Holes in Ga3AsS3 (Cm) was studied in r2SCAN + SOC, where its absolute Seebeck coefficient S(T = 300 K) at doping level N = 1e+18 cm⁻³ equals 555 μV K⁻¹, its absolute Seebeck coefficient S(T = 300 K) at doping level N = 1e+19 cm⁻³ equals 358 μV K⁻¹, its absolute Seebeck coefficient S(T = 300 K) at doping level N = 1e+20 cm⁻³ equals 172 μV K⁻¹ and its absolute Seebeck coefficient S(T = 300 K) at doping level N = 1e+21 cm⁻³ equals 35 μV K⁻¹. Within HSE06 + SOC, holes in BaV2O6 (P-31m) is found to have an absolute Seebeck coefficient S(T = 300 K) at doping level N = 1e+18 cm⁻³ of 498 μV K⁻¹, an absolute Seebeck coefficient S(T = 300 K) at doping level N = 1e+19 cm⁻³ of 302 μV K⁻¹, an absolute Seebeck coefficient S(T = 300 K) at doping level N = 1e+20 cm⁻³ of 129 μV K⁻¹ and an absolute Seebeck coefficient S(T = 300 K) at doping level N = 1e+21 cm⁻³ of 66 μV K⁻¹.